{"formula": "Sc2RhAl", "sg": "P4/mmm", "xc": "r2SCAN meta-GGA", "V_zz(Al) [×10²¹ V/m²]": 0.10, "EFG asymmetry parameter η at the Al site": 0.00, "Al quadrupolar coupling constant C_Q (absolute value) [MHz]": 0.337, "maximum aluminum nuclear quadrupole resonance (NQR) frequency [MHz]": 0.101}
{"formula": "BaSr2Eu2Cl10", "sg": "I4/mmm", "xc": "r2SCAN+rVV10", "convex hull distance ΔE_hull [meV/atom]": 23, "cohesive energy [eV atom⁻¹]": 4.49, "ρ [g/cm³]": 3.76}
{"formula": "GdRuO3", "sg": "Pnma", "xc": "HSE06 hybrid DFT", "calculated electronic band gap [eV]": 1.73}
{"formula": "Sc4VRu5", "sg": "P4/mmm", "case": "neutral Ru antisite on the vanadium site, supercell size: 40 atoms", "xc": "r2SCAN meta-GGA", "mean density of states in a window of roughly ±0.4 eV centred on E_F [states/eV per atom]": 0.676}
{"formula": "YPo(10-10) surface", "sg": "Fm-3m", "case": "7.6 Å thick", "xc": "TM", "remark": "doubtful: it includes the strain energy of another functional's geometry", "surface energy [J m⁻²]": 0.77}
{"formula": "cubic CdS (110)/rhombohedral KErTe2 (10-11)", "xc": "r2SCAN+rVV10 with HSE06 band edges", "remark": "4f levels left out", "valence band discontinuity ΔE_v (positive if higher in CdS) [eV]": -1.48, "conduction band discontinuity ΔE_c (positive if higher in CdS) [eV]": -1.01}
{"formula": "BiIn2TeO8", "sg": "Cmmm", "xc": "r2SCAN meta-GGA", "Bi 6s partial density of states at the Fermi level per eV per Bi atom": 0.32, "Bi 6p partial density of states at the Fermi level per eV per Bi atom": 0.011, "In 5s partial density of states at the Fermi level per eV per In atom": 0.007, "In 5p partial density of states at the Fermi level per eV per In atom": 0.013, "Te 5s partial density of states at the Fermi level per eV per Te atom": 0.009, "Te 5p partial density of states at the Fermi level per eV per Te atom": 0.001}
{"formula": "YCrF7", "sg": "P21/c", "xc": "r2SCAN+U", "electron DOS mass m_de [m0]": 16, "effective conduction band density of states (300 K) [per cm³]": 1.7e+21, "CB1–CB2 separation within the CBM spin channel [eV]": 0.00, "spin splitting between the conduction band edges [eV]": 1.51, "effective mass of holes [m0]": 17, "density of states effective mass of holes [m0]": 11}
{"formula": "Ta2Mo5", "sg": "I4/mmm", "xc": "PET-MAD-S 1.6 (machine-learned potential)", "elastic stiffness c44 [GPa]": 89.88, "Poisson's ratio (Hill)": 0.270, "isotropic aggregate V_P [km/s]": 4.930, "polycrystalline transverse sound velocity [km/s]": 2.769, "Debye temperature from elastic wave velocities [K]": 361.3}
{"formula": "CrNbS5", "sg": "P21/m", "xc": "r2SCAN+rVV10", "magnetic moment on the chromium atom [Bohr magnetons]": 2.58, "magnetic moment on the niobium atom [Bohr magnetons]": 0.05}
{"formula": "Y3CuGeS7", "sg": "P63", "case": "Ge vacancy", "xc": "HSE06 hybrid DFT", "remark": "further charges may be stable", "(2-/4-) CTL above the VBM [eV]": 1.76, "(2-/4-) CTL below the CBM [eV]": 1.10}
{"formula": "NiMoO4", "sg": "R-3", "experiment": "NiMoO4 (C2/m): formation enthalpy -251.3 kcal/mol (298 K)", "xc": "r2SCAN+U+rVV10", "formation enthalpy [eV atom⁻¹]": -1.65}
{"formula": "YAgCl4", "sg": "P2/m", "xc": "r2SCAN+rVV10", "V_zz(Ag) [×10²¹ V/m²]": 6.26, "EFG asymmetry parameter η at the Ag site": 0.20, "V_zz(Y) [×10²¹ V/m²]": -5.06, "EFG asymmetry parameter η at the Y site": 0.92}
{"formula": "Al3SiCP2N", "sg": "Pm", "case": "Pm ordered phase, 46% dissimilar pairs", "xc": "MACE-MPA-0 (machine-learned potential)", "volume [Å3/atom]": 14.7}
{"formula": "Fr4Ag3AuS4", "sg": "C2/m", "xc": "HSE06 hybrid DFT", "remark": "doubtful: it includes the strain energy of another functional's geometry", "mixing enthalpy with respect to Cmcm FrAgS and Cmcm FrAuS [meV/atom]": -0.844}
{"formula": "ordered Cd0.25Zn0.75Se", "sg": "P-43m", "xc": "r2SCAN meta-GGA", "specific heat (300 K) [J g⁻¹ K⁻¹]": 0.307}